| formula | space group | functional | remark | E_form [eV atom⁻¹] |
|---|---|---|---|---|
| K3CeSn2Se6 | C2/m | r2SCAN+rVV10 | - | -1.23 |
| hexagonal AuTi6Te2 | P-62m, hexagonal | SCAN | - | -0.55 |
| Cs4Pa3Si4O17 | C2/m | r2SCAN | - | -3.19 |
| A-site-ordered perovskite Ru4Cu3CaO12 | - | r2SCAN | - | -1.28 |
| kyawthuite (BiSbO4) | - | r2SCAN | - | -1.52 |
| SrPdCuZn | R3m | PET-OMAD-S (machine-learned potential) | - | -0.37 |
| orthorhombic ordered Rb2AgSb0.5P0.5 | Amm2, orthorhombic | r2SCAN+rVV10 | - | -0.43 |
| tetragonal Pd2Ag2Ba2Sb3 | I-4m2, tetragonal | MS2 | doubtful: it includes the strain energy of another functional's geometry | -0.65 |
| tetragonal FeMnCoO4 | P4122, tetragonal | r2SCAN+U | - | -1.70 |
| TlAg2SrCl8 | P2/m | r2SCAN+rVV10 | - | -1.25 |
| trigonal Cr8WTa3 | P3m1, trigonal | r2SCAN | - | 0.12 |
| orthorhombic CuRh4Hf3 | Pmmm, orthorhombic | r2SCAN | - | -0.84 |
| orthorhombic IrTi2Ge5 | C222, orthorhombic | WC | doubtful: it includes the strain energy of another functional's geometry | -0.36 |
| Ca2IrZn3 | R-3m | r2SCAN | - | -0.41 |
| rhombohedral Hf4GaSe8 | R-3m, rhombohedral | r2SCAN+rVV10 | - | -1.36 |
| monoclinic TiInTlF6 | Cm, monoclinic | r2SCAN+U | - | -2.92 |